Q: What does r2SCAN+rVV10 give for LiCaSb (Pnma)?
A: The unit-cell volume (12 atoms) is 290.9 Å³ and the volume per atom is 24.24 Å³.

Q: What does N12 give for Zr<sub>6</sub>PdSe<sub>2</sub> (P-62m)?
A: The conventional cell volume (9 atoms) is 175.3 Å³ and the volume per atom is 19.48 Å³.

Task: estimate the PET-OMAD-S (machine-learned potential) result for CMo<sub>2</sub> (P-3m1).
Answer: volume of the conventional unit cell (Z = 1) 36.79 Å³

Q: What does r2SCAN+D3(BJ) give for ordered HfS<sub>1.5</sub>Te<sub>0.5</sub> (Pm)?
A: The unit cell volume (6 atoms) is 150.0 Å³ and the volume per atom is 25.01 Å³.

Task: estimate the SevenNet-l3i5 (machine-learned potential) result for Ga<sub>4</sub>AlN<sub>2</sub>As<sub>3</sub> (Cm).
Answer: unit cell volume (20 atoms) 369.1 Å³

Task: estimate the r2SCAN result for scheelite-type AgTcO4 (I41/a).
Answer: unit cell volume 324.7 Å³ and number of formula units Z 4

Task: estimate the r2SCAN+SOC result for CaMgPtGe<sub>2</sub> (I-4m2).
Answer: conventional cell volume (Z = 2) 192.4 Å³

Q: What does PBE give for LuHfHO<sub>3</sub> (P2<sub>1</sub>)?
A: The conventional cell volume is 142.2 Å³ and the number of atoms in the cell is 12.